DFT results

When monoclinic BaPb5S6 [C2/m, no. 12] is calculated with r²SCAN+rVV10, the entropy of lattice vibrations at 50 K is 113 J/(mol K), the entropy of lattice vibrations at 100 K is 246 J/(mol K), the entropy of lattice vibrations at 200 K is 425 J/(mol K), the entropy of lattice vibrations at 298 K is 539 J/(mol K), the entropy of lattice vibrations at 600 K is 744 J/(mol K) and the entropy of lattice vibrations at 1000 K is 896 J/(mol K).

When tetragonal Zr2RuHg [P4/mmm, no. 123] is calculated with PBEsol+DMFT, the coefficient of the T-linear term in the electronic heat capacity is 7.268 mJ/(mol K²).

When CrMnRh4Al2 [P4/mmm] is calculated with r2SCAN meta-GGA, the E_above_hull is 9 meV atom⁻¹, the cohesive energy Ec is 5.21 eV atom⁻¹, the density of states at the Fermi level is 0.34 per eV per atom, the band-structure Sommerfeld coefficient γ_band is 6.48 mJ/(mol K²) and the mass per unit volume is 8.77 g/cm3.

We ran r2SCAN meta-GGA on Ra2AcIrO6 [C2/m] and found that its E_above_hull is 0.0 meV atom⁻¹, its cohesive energy Ec is 5.49 eV atom⁻¹, its density of states at the Fermi level is 0.36 per eV per atom, its band-structure Sommerfeld coefficient γ_band is 8.4 mJ/(mol K²), its mass per unit volume is 9.52 g/cm3 and its formation enthalpy with spin-orbit coupling is -2.443 eV atom⁻¹.

When trigonal VSn4S4Se6 [P3m1, no. 156] is calculated with PBEsol+DMFT, the coefficient of the T-linear term in the electronic heat capacity is 80.85 mJ/(mol K²).

We ran r2SCAN meta-GGA on In3GaN4 [Cm] and found that its Cv(50 K) is 31.2 J/(mol K), its Cv(100 K) is 70.4 J/(mol K), its Cv(200 K) is 120.8 J/(mol K), its Cv(298 K) is 152.0 J/(mol K), its Cv(600 K) is 184.8 J/(mol K) and its Cv(1000 K) is 194.4 J/(mol K).

We ran r2SCAN meta-GGA on CaCu2AlS4 [I-42m] and found that its E_above_hull is 89 meV atom⁻¹, its cohesive energy Ec is 4.25 eV atom⁻¹, its density of states at the Fermi level is 0.33 per eV per atom, its band-structure Sommerfeld coefficient γ_band is 6.16 mJ/(mol K²) and its mass per unit volume is 3.56 g/cm3.

When monoclinic CoPtSe4 [P2/m, no. 10] ([010] axis strained by +3%, remaining dimensions unchanged) is calculated with PBEsol+DMFT, the coefficient of the T-linear term in the electronic heat capacity is 4.392 mJ/(mol K²).

When rhombohedral Rb4ScU3S8 [R-3m, no. 166] is calculated with r²SCAN+rVV10, the E_above_hull is 11 meV atom⁻¹, the cohesive energy Ec is 4.94 eV atom⁻¹, the density of states at the Fermi level is 0.18 per eV per atom, the band-structure Sommerfeld coefficient γ_band is 6.7 mJ/(mol K²), the mass per unit volume is 5.20 g/cm3 and the formation enthalpy with spin-orbit coupling is -1.797 eV atom⁻¹.

We ran PBEsol+DMFT on the (110) surface of tetragonal Co2Ni [I4/mmm, no. 139] (film thickness 3.4 Å) and found that its coefficient of the T-linear term in the electronic heat capacity is 127.92 mJ/(mol K²).

We ran r²SCAN, harmonic on ErPt [P63/mmc] and found that its upper edge divided by lower edge of the lowest-frequency gap in the r2SCAN phonon spectrum (set to 1 without a gap) is 1, its ZPVE (r²SCAN) is 18.9 meV atom⁻¹ and its S_vib(298 K, r2SCAN) is 89.0 J/(mol K).

We ran r²SCAN+U+rVV10 on monoclinic tungsten pentafluoride (WF5) [C2/c, no. 15] and found that its entropy of lattice vibrations at 50 K is 25.2 J/(mol K), its entropy of lattice vibrations at 100 K is 62.4 J/(mol K), its entropy of lattice vibrations at 200 K is 122.4 J/(mol K), its entropy of lattice vibrations at 298 K is 168.0 J/(mol K), its entropy of lattice vibrations at 600 K is 260.4 J/(mol K) and its entropy of lattice vibrations at 1000 K is 334.2 J/(mol K).

When δ′-NbN [P63/mmc] is calculated with r²SCAN with the coupling to phonons, the γ (r2SCAN, with SOC correction if any) is 0.96 mJ/(mol K²). When NbN (phase not stated) is measured, the Sommerfeld coefficient is 2.6 mJ/(mol K²) (low-temperature specific heat).

We ran r2SCAN meta-GGA on tetragonal Y5In2Ge [I4/mcm, no. 140] and found that its E_above_hull is 105 meV atom⁻¹, its cohesive energy Ec is 4.23 eV atom⁻¹, its density of states at the Fermi level is 0.76 per eV per atom, its band-structure Sommerfeld coefficient γ_band is 14.24 mJ/(mol K²) and its mass per unit volume is 5.59 g/cm3.

When amorphous C-B-Si (16 at.% B and 15 at.% Si, balance C, ρ = 2.917 g/cm³) is calculated with r²SCAN+rVV10 (remark: a learned potential made the glass), the phonon entropy at room temperature is 0.808 k_B per atom and the ZPVE is 138 meV atom⁻¹.

We ran r²SCAN, harmonic, at constant volume on MnZr2Se4 [C2/m] and found that its harmonic heat capacity CV at 298 K (r2SCAN) is 166.6 J/(mol K).

We ran r2SCAN meta-GGA on AuSn2:Ni,Pb (4 Ni_Au per 8 Au sites, 8 Pb_Sn per 16 Sn sites) (remark: it fails the test of stability) and found that its relative formation volume is -1.69 %, its formation enthalpy is -0.0778 eV/atom and its signed distance to the convex hull of competing phases (negative if stable) is 0.078 eV/atom.

We ran PBEsol+DMFT on monoclinic Ti2CrMn2Fe [C2/m, no. 12] and found that its coefficient of the T-linear term in the electronic heat capacity is 38.796 mJ/(mol K²).

We ran r2SCAN meta-GGA on ZrMn2CP [Cmcm] and found that its E_above_hull is 66 meV atom⁻¹, its cohesive energy Ec is 5.30 eV atom⁻¹, its density of states at the Fermi level is 0.50 per eV per atom, its band-structure Sommerfeld coefficient γ_band is 5.90 mJ/(mol K²) and its mass per unit volume is 6.42 g/cm3.

When orthorhombic Pd2RuSe2 [Ibam, no. 72] is calculated with r2SCAN meta-GGA, the E_above_hull is 57 meV atom⁻¹, the cohesive energy Ec is 4.18 eV atom⁻¹, the density of states at the Fermi level is 0.35 per eV per atom, the band-structure Sommerfeld coefficient γ_band is 4.10 mJ/(mol K²) and the mass per unit volume is 9.22 g/cm3.

When tetragonal LaCoSi [P4/nmm, no. 129] (double counting: fixed, bands: r2scan, kelvin: 600) is calculated with r²SCAN+DMFT at 600 K with a fixed double counting, the magnetic-ion PDOS normalized to the total DOS at the poorer DMFT gap edge (0 when the gap is absent or determined by a wide band) is 0.00 % and the electronic heat capacity coefficient by DMFT is 9.6 mJ/(mol K²).

We ran PBEsol+DMFT on Fe2AlGaGe2 [P4mm] and found that its coefficient of the T-linear term in the electronic heat capacity is 9.438 mJ/(mol K²).

We ran PBEsol+DMFT on B2 CoHf [Pm-3m] and found that its coefficient of the T-linear term in the electronic heat capacity is 8.814 mJ/(mol K²).

We ran PBEsol+DMFT on tetragonal Ta3Co4Al [P4/mmm, no. 123] and found that its coefficient of the T-linear term in the electronic heat capacity is 19.104 mJ/(mol K²).